DFT results

We ran r²SCAN+rVV10 shifted to the HSE06 gap on Ag2ClHS (#99) and found that its n(E ⊥ c) at 589 nm is 2.31 and its nc(589 nm) is 2.16.

When Ni2Cu (P-3m1) is calculated with DFT-PBEsol, the net spin moment is 0.29 μB/atom.

When monoclinic lanthanum oxyorthosilicate is calculated with DFT-HSE06, the computed min. direct gap is 6.27 eV, the computed band gap with SOC is 6.20 eV, the volumetric mass density is 5.45 g/cm³ and the energy above the convex hull of competing phases is -35 meV per atom. When it is measured, the optical gap is 4.94 eV (undoped, indirect Tauc plot, diffuse reflectance).

We ran DFT-r2SCAN on tetragonal zirconium oxysulfide and found that its G-modulus is 93 GPa and its Young's modulus is 238 GPa.